With r²SCAN+rVV10 with HSE06 band edges, we obtain for I4/mmm Ba4Sb2O(001) on Pnma LaBO3(101) a barrier height for holes going from Ba₄Sb₂O to LaBO₃ of 4.22 eV and a barrier height for electrons going from LaBO₃ to Ba₄Sb₂O of -1.55 eV.

Calculations on P63/mmc WSe2(0001) on Fm-3m K2O(111) with r²SCAN+rVV10 with HSE06 band edges yield a barrier height for holes going from WSe₂ to K₂O of -0.41 eV and a barrier height for electrons going from K₂O to WSe₂ of -2.21 eV.

With r²SCAN+rVV10 with HSE06 band edges, we obtain for α-BaCu₂Se₂(001)/orthorhombic YF₃(010) a barrier height for holes going from BaCu₂Se₂ to YF₃ of 6.98 eV and a barrier height for electrons going from YF₃ to BaCu₂Se₂ of -1.64 eV.

With r²SCAN+rVV10 with HSE06 band edges, we obtain for cubic GaN(110)/cubic ZnTe(110) a barrier height for holes going from GaN to ZnTe of -1.23 eV and a barrier height for electrons going from ZnTe to GaN of -0.256 eV.

With r²SCAN+rVV10 with HSE06 band edges, we obtain for orthorhombic GeSe(100)/β-BaCu₄S₃(011) a barrier height for holes going from GeSe to BaCu₄S₃ of 0.06 eV and a barrier height for electrons going from BaCu₄S₃ to GeSe of 0.53 eV.

Calculations on cubic GaP(110)/anti-K2NiF4-type Ca₄P₂O(001) with r²SCAN+rVV10 with HSE06 band edges yield a barrier height for holes going from GaP to Ca₄P₂O of 0.20 eV and a barrier height for electrons going from Ca₄P₂O to GaP of 0.37 eV.

Calculations on P-421m BaSe3(001) on P-43m Cu3VS4(100) with r²SCAN+rVV10 with HSE06 band edges yield a barrier height for holes going from BaSe₃ to Cu₃VS₄ of -1.00 eV and a barrier height for electrons going from Cu₃VS₄ to BaSe₃ of -1.15 eV.

With r²SCAN+rVV10 with HSE06 band edges, we obtain for tetragonal InGaP₂(100) [zincblende (110)]/tetragonal SnO₂(110), fit 3 a barrier height for holes going from InGaP₂ to SnO₂ of 2.60 eV and a barrier height for electrons going from SnO₂ to InGaP₂ of 1.53 eV.

With r²SCAN+rVV10 with dielectric-dependent hybrid r²SCAN band edges, we obtain for I-42d AgGaSe2(103) on I-42d CuAlTe2(103) (remark: not checked against measurements) a barrier height for holes going from AgGaSe₂ to CuAlTe₂ of -0.72 eV and a barrier height for electrons going from CuAlTe₂ to AgGaSe₂ of -1.34 eV.

With r²SCAN+rVV10 with HSE06 band edges, we obtain for cubic InAs(110)/monoclinic Te₂O₅(001) a barrier height for holes going from InAs to Te₂O₅ of 2.59 eV and a barrier height for electrons going from Te₂O₅ to InAs of -0.45 eV.

Calculations on orthorhombic SiS₂(010)/tetragonal AlInP₂(001) [zincblende (100)] with r²SCAN+rVV10 with HSE06 band edges yield a barrier height for holes going from SiS₂ to AlInP₂ of -2.38 eV and a barrier height for electrons going from AlInP₂ to SiS₂ of -0.69 eV.

Calculations on cubic Cu₃NbSe₄(100)/cubic Ge(100) with r²SCAN+rVV10 with HSE06 band edges yield a barrier height for holes going from Cu₃NbSe₄ to Ge of -0.97 eV and a barrier height for electrons going from Ge to Cu₃NbSe₄ of 0.51 eV.